{"compound": "SrPbSSe", "space_group": "No. 160", "method": "HSE", "conventional cell volume (hexagonal axes) [Å³]": 344.5, "number of atoms in the cell": 12, "volume per atom [Å³]": 28.71}
{"compound": "Al₅P₄Sb", "space_group": "No. 160", "method": "r²SCAN", "volume of the unit cell (hexagonal axes) [Å³]": 663.0, "number of formula units Z": 3}
{"compound": "Na₂MgPt₃", "space_group": "No. 194", "method": "r²SCAN", "unit-cell volume [Å³]": 216.2, "number of formula units Z": 2}
{"compound": "Zn₂SeTe", "space_group": "No. 115", "method": "PBEsol+D3", "unit-cell volume [Å³]": 96.99, "number of formula units Z": 1}